Computed values

With DFT (PBEsol), we obtain for Ga6AlP3As4 (space group #160) a min. optical phonon freq. at Γ (imag. as negative) of 36.78 1/cm, a lattice thermal conductivity (κ_xx + κ_yy + κ_zz)/3 at 300 K of 28.90 W m⁻¹ K⁻¹, a lattice contribution to the thermal conductivity normal to the c axis at 300 K of 32.83 W m⁻¹ K⁻¹, a c-axis lattice thermal conductivity at 300 K of 21.04 W m⁻¹ K⁻¹ and an isotropic average of the lattice thermal conductivity tensor at 300 K in the absence of isotopic disorder of 29.55 W m⁻¹ K⁻¹. Calculations on PrRhC2 (space group #38) with r2SCAN meta-GGA (remark: metallic, and in good metals electrons carry most of the heat) yield a B/G of 2.04, a v_l of 5.74 km s⁻¹, a speed of sound (transverse waves) of 3.13 km s⁻¹, a Debye sound velocity v_D of 3.49 km s⁻¹, a T_D of 424 K and a κ_L,min of 1.1 W m⁻¹ K⁻¹.